Formula & Space group & Theory & Result \\
\hline
C$_{16}$H$_{11}$Cl$_3$O$_5$ & P$\bar{1}$ & r2SCAN+rVV10 & number of electrons in occupied 2p states per C atom 2.6; band center ε_2p − E$_{VBM}$ of occupied C states -5.11 eV; number of electrons in occupied 1s states per H atom 0.6; band center ε_1s − E$_{VBM}$ of occupied H states -6.02 eV; number of electrons in occupied 2p states per O atom 4.6; band center ε_2p − E$_{VBM}$ of occupied O states -4.46 eV \\
AlMg & Pmma & r2SCAN meta-GGA & number of electrons in occupied 3p states per Al atom 2.8; DOS-weighted average of E − E$_F$ over occupied Al 3p states -3.24 eV \\
ZnTi$_4$Ge$_7$ & I$\bar{4}$m2 & r2SCAN meta-GGA & number of electrons in occupied 3d states per Ti atom 3.1; DOS-weighted average of E − E$_F$ over occupied Ti 3d states -1.87 eV; number of electrons in occupied 3d states per Zn atom 9.9; DOS-weighted average of E − E$_F$ over occupied Zn 3d states -7.44 eV; number of electrons in occupied 4s states per Ge atom 1.4; DOS-weighted average of E − E$_F$ over occupied Ge 4s states -8.81 eV \\
Sn$_8$Au$_2$Ag & C2/m & r2SCAN meta-GGA & number of electrons in occupied 4d states per Ag atom 9.8; DOS-weighted average of E − E$_F$ over occupied Ag 4d states -5.38 eV; number of electrons in occupied 5d states per Au atom 9.6; DOS-weighted average of E − E$_F$ over occupied Au 5d states -5.15 eV; number of electrons in occupied 5s states per Sn atom 1.7; DOS-weighted average of E − E$_F$ over occupied Sn 5s states -6.81 eV \\